{"formula": "hexagonal Pt3BaGe2", "sg": "#191", "xc": "HSE06", "theoretical electronic band gap [eV]": 0.00}
{"formula": "tetragonal RuCaSrO4", "sg": "#107", "xc": "HSE06", "theoretical electronic band gap [eV]": 0.00}
{"formula": "trigonal MgRbSbI6", "sg": "#149", "case": "at a pressure of 8 GPa", "xc": "optB86b-vdW", "theoretical electronic band gap [eV]": 2.15}
{"formula": "orthorhombic ordered PbSe0.4S0.4Te0.2", "sg": "#71", "xc": "HSE06", "theoretical electronic band gap [eV]": 0.66}
{"formula": "Zn3S2Se", "sg": "P31m", "xc": "HSE06", "theoretical electronic band gap [eV]": 2.99}
{"formula": "tetragonal Pt2HfScSr(100) surface", "sg": "#119", "case": "thickness t = 6.8 Å", "xc": "rev-vdW-DF2", "theoretical electronic band gap [eV]": 0.00}
{"formula": "tetragonal Al2IrCoBe8", "sg": "#115", "xc": "sX-LDA", "remark": "doubtful: the run may have ended in a false, metastable or unconverged electronic or spin state", "theoretical electronic band gap [eV]": 0.00}
{"formula": "tetragonal CoZrGe(001) surface", "sg": "#129", "case": "thickness t = 12.8 Å", "xc": "PBEsol", "theoretical electronic band gap [eV]": 0.00}
{"formula": "Cu2CdSiSeS3", "sg": "Cm", "xc": "HSE06", "theoretical electronic band gap [eV]": 2.09}
{"formula": "tetragonal Lu2Ba3O6", "sg": "#139", "xc": "r2SCAN", "theoretical electronic band gap [eV]": 2.75}
{"formula": "monoclinic IrPdSr3O6", "sg": "#15", "xc": "HSE06", "theoretical electronic band gap [eV]": 1.58}
{"formula": "CsInMo2O8", "sg": "P-3m1", "case": "on the lattice of RbInMo2O8", "xc": "TASK", "theoretical electronic band gap [eV]": 5.34}
{"formula": "Ta7Ni", "sg": "I4/mmm", "case": "on the lattice of V7Ni", "xc": "WC", "theoretical electronic band gap [eV]": 0.00}
{"formula": "monoclinic Ga2Mg2CaN4", "sg": "#8", "xc": "HSE06", "theoretical electronic band gap [eV]": 2.87}
{"formula": "trigonal VTi5C6", "sg": "#164", "xc": "r2SCAN", "theoretical electronic band gap [eV]": 0.00}
{"formula": "CaPbSe2", "sg": "Cmmm", "xc": "r2SCAN", "theoretical electronic band gap [eV]": 0.98}
{"formula": "orthorhombic Lu7CsS11", "sg": "#64", "case": "r2SCAN+rVV10 optimized structure", "xc": "r²SCANh", "theoretical electronic band gap [eV]": 2.80}
{"formula": "monoclinic SnAuAgSrSe4", "sg": "#5", "xc": "r2SCAN", "theoretical electronic band gap [eV]": 0.60}
{"formula": "tetragonal LiCmMo2O8", "sg": "#82", "xc": "r2SCAN", "theoretical electronic band gap [eV]": 3.09}
{"formula": "In3Se2S", "sg": "P3m1", "xc": "rev-vdW-DF2", "theoretical electronic band gap [eV]": 0.23}
{"formula": "hexagonal VGe2", "sg": "#180", "case": "(11-20) biaxial strain, ε = +1.2%", "xc": "PBEsol", "theoretical electronic band gap [eV]": 0.00}
{"formula": "alpha-AlNaH4", "xc": "r²SCAN+rVV10", "theoretical electronic band gap [eV]": 5.11}
{"formula": "orthorhombic GaYCaGe", "sg": "#38", "xc": "r2SCAN", "theoretical electronic band gap [eV]": 0.00}
{"formula": "trigonal Ni7PtGe4", "sg": "#164", "xc": "HSE06", "theoretical electronic band gap [eV]": 0.00}